{"formula": "RuTeS", "sg": "Pbca", "xc": "HSE06", "computed band gap Eg [eV]": 1.4}
{"formula": "Rb3PbMg2F9", "sg": "P-3m1", "xc": "HSE06", "computed band gap Eg [eV]": 6.7}
{"formula": "SrCoO2Br", "sg": "Cmcm", "xc": "HSE06", "computed band gap Eg [eV]": 3.5}
{"formula": "LiGd3S4", "sg": "Pm-3m", "xc": "HSE06", "computed band gap Eg [eV]": 0.0}